Simulation summary

| formula | space group | system | expt. | functional | result |
|---|---|---|---|---|---|
| TlAgS2 | I-42d | - | - | r2SCAN+rVV10 | D_calc 6.18 g/cm³; energy relative to competing phases 20 meV atom⁻¹; energy of cohesion 3.12 eV/atom |
| Sr₂PbO₄ | Pbam | (010) slab, O-terminated, with Sr beneath | - | r2SCAN | half the trace of the surface stress tensor (tensile positive) -0.1 N/m |
| SrC₂-II | - | - | - | HSE06 | calculated electronic band gap 3.48 eV |
| VIr3 | Pm-3m | at 6 GPa | - | r2SCAN | lowest zone-centre optic mode frequency (negative when imaginary) 125.9 cm-1 |
| YScMg | I4mm | - | - | r2SCAN | reflectance at 450 nm 57 %; reflectance at 550 nm 61 %; reflectance at 633 nm 56 %; reflectance at 650 nm 55 % |
| Ba2PbSrO4 | P4/mmm | - | - | r2SCAN | D_calc 6.780 g/cm³; nearest-neighbor distance averaged over all atoms 2.682 Å; unit-cell edge length a 5.378 Å; length of lattice vector c 5.364 Å; average nearest-neighbor distance around Ba (CN = 6) 2.687 Å; average nearest-neighbor distance around Pb (CN = 6) 2.687 Å |
| Li₃ScRh₂O₆ | C2/m | - | - | r2SCAN | single-crystal elastic constant C46 12.6 GPa |
| BaFe₂As₂ | I4/mmm | double counting: fixed, bands: r2scan, kelvin: 600 | BaFe2As2 (phase not stated): band gap 0 eV (a metal, no gap) | r2SCAN+DMFT at 600 K with a fixed double counting, paramagnetic | E_g (DMFT, paramagnetic) 0.0 eV; largest long-lived local moment along one axis in paramagnetic DMFT 1.28 μB; highest DMFT-calculated instantaneous local moment along the quantization axis 2.21 μB |
| V3Fe2Al2 | R-3m | - | - | r2SCAN | average volume per atom 12.8 A^3/atom |
| Gd2Co12P7 | P-6 | - | - | r2SCAN | calculated electronic band gap 0.00 eV |
| InNbO₄ | P2/c | N_O center, on the 4g position, fractional coordinates 0.29, 0.4, 0.06 | - | r2SCAN with HSE06 band edges | number of unpaired electrons in the +3 charge state 0.00; number of unpaired electrons in the +2 charge state 1; number of unpaired electrons in the +1 charge state 0.00; number of unpaired electrons in the 0 charge state 1; number of unpaired electrons in the -1 charge state 0.00 |
| SrPaCl6 | C2/m | - | - | r2SCAN+rVV10 | μ_0M_s 0.046 T |
| C₁₅H₁₈ClIN₂O₂Pt | P-1 | - | - | r2SCAN+rVV10 | size of the Cl NMR quadrupolar coupling C_Q 48.0 MHz; highest-frequency Cl NQR line 24.0 MHz |
| Sc₄Sb₃ | I-43d | - | - | r2SCAN+rVV10 | average volume per atom 23.4 A^3/atom |
| Ag6ZnGa | P4/mmm | - | - | r2SCAN+SOC | ΔH_f 0.01 eV/atom |
| In₄Al₂AsSb₅ | P3m1 | (0001)-plane biaxial strain: +2% | - | TM | average volume per atom 32.3 A^3/atom |